Calculated properties

ZrTi$_{6}$Bi$_{6}$ (space group P6/mmm, hexagonal) | r²SCAN | interband imaginary permittivity ε″ at 3 eV: 16 | interband imaginary permittivity ε″ at 5 eV: 13
LaAgSn$_{2}$ (space group Cmcm, orthorhombic) | r²SCAN | interband imaginary permittivity ε″ at 3 eV: 14 | interband imaginary permittivity ε″ at 5 eV: 8.0
B2 AuZn (space group Pm-3m, cubic) | r²SCAN | interband imaginary permittivity ε″ at 3 eV: 11 | interband imaginary permittivity ε″ at 5 eV: 3.6
Y$_{8}$PTe$_{3}$Se$_{3}$ (space group R-3m, rhombohedral) | r2SCAN+rVV10 | interband imaginary permittivity ε″ at 3 eV: 4.2 | interband imaginary permittivity ε″ at 5 eV: 6.2
Mg$_{5}$Ag$_{6}$Au (space group Immm, orthorhombic) | r²SCAN | interband imaginary permittivity ε″ at 3 eV: 5.7 | interband imaginary permittivity ε″ at 5 eV: 2.7
TaPt$_{3}$Cu (space group C2/c, monoclinic) | r²SCAN | interband imaginary permittivity ε″ at 0.5 eV: 68 | interband imaginary permittivity ε″ at 0.75 eV: 46 | interband imaginary permittivity ε″ at 1 eV: 33 | interband imaginary permittivity ε″ at 1.25 eV: 28 | interband imaginary permittivity ε″ at 1.5 eV: 25 | interband imaginary permittivity ε″ at 2 eV: 27
Mg$_{3}$W$_{2}$Al$_{18}$ (space group Fd-3m, cubic) | r²SCAN | interband imaginary permittivity ε″ at 3 eV: 24 | interband imaginary permittivity ε″ at 5 eV: 6.9
MgTi$_{2}$ (space group I4/mmm, tetragonal) | r²SCAN | interband imaginary permittivity ε″ at 3 eV: 12 | interband imaginary permittivity ε″ at 5 eV: 6.3
ordered Ba$_{0.5}$Sr$_{0.5}$IrSi (space group P4mm, tetragonal) | r2SCAN+rVV10 | interband imaginary permittivity ε″ at 3 eV: 5.9 | interband imaginary permittivity ε″ at 5 eV: 4.8
Cs2PdAuBr6 (space group I4/mmm) | r2SCAN+rVV10 | interband imaginary permittivity ε″ at 3 eV: 0.85 | interband imaginary permittivity ε″ at 5 eV: 0.73
LaRuIn4 (space group Pmma) | r²SCAN | interband imaginary permittivity ε″ at 0.5 eV: 20 | interband imaginary permittivity ε″ at 0.75 eV: 20 | interband imaginary permittivity ε″ at 1 eV: 23 | interband imaginary permittivity ε″ at 1.25 eV: 35 | interband imaginary permittivity ε″ at 1.5 eV: 32 | interband imaginary permittivity ε″ at 2 eV: 23
Ag$_{2}$Au$_{3}$Zn$_{8}$ (space group C2/m, monoclinic) | r²SCAN | interband imaginary permittivity ε″ at 0.5 eV: 100 | interband imaginary permittivity ε″ at 0.75 eV: 60 | interband imaginary permittivity ε″ at 1 eV: 39 | interband imaginary permittivity ε″ at 1.25 eV: 33 | interband imaginary permittivity ε″ at 1.5 eV: 29 | interband imaginary permittivity ε″ at 2 eV: 16
YRhAl$_{2}$ (space group Cmcm, orthorhombic) | r²SCAN | interband imaginary permittivity ε″ at 0.5 eV: 51 | interband imaginary permittivity ε″ at 0.75 eV: 41 | interband imaginary permittivity ε″ at 1 eV: 25 | interband imaginary permittivity ε″ at 1.25 eV: 22 | interband imaginary permittivity ε″ at 1.5 eV: 20 | interband imaginary permittivity ε″ at 2 eV: 16
Ni$_{2}$IrZn$_{6}$ (space group P-3m1, trigonal) | r²SCAN | interband imaginary permittivity ε″ at 0.5 eV: 79 | interband imaginary permittivity ε″ at 0.75 eV: 58 | interband imaginary permittivity ε″ at 1 eV: 35 | interband imaginary permittivity ε″ at 1.25 eV: 28 | interband imaginary permittivity ε″ at 1.5 eV: 22 | interband imaginary permittivity ε″ at 2 eV: 19
Ba2Ni2Ag (space group Immm) | r²SCAN | interband imaginary permittivity ε″ at 3 eV: 9.8 | interband imaginary permittivity ε″ at 5 eV: 4.4
Mg2In3Bi4 (space group C2/m) | r2SCAN+rVV10 | interband imaginary permittivity ε″ at 0.5 eV: 41 | interband imaginary permittivity ε″ at 0.75 eV: 53 | interband imaginary permittivity ε″ at 1 eV: 56 | interband imaginary permittivity ε″ at 1.25 eV: 53 | interband imaginary permittivity ε″ at 1.5 eV: 45 | interband imaginary permittivity ε″ at 2 eV: 36